Formula & Symmetry & System & Theory & Result \\
\hline
cubic IrSbTe & No. 198 & selenium-on-tellurium substitution, in the growth that favours it most & r²SCAN with HSE06 band edges & formation energy with Fermi level at valence band top (charge 0) 0.17 eV \\
LiCuZn6 & Pmm2 & - & r²SCAN & energy of formation -0.12 eV per atom \\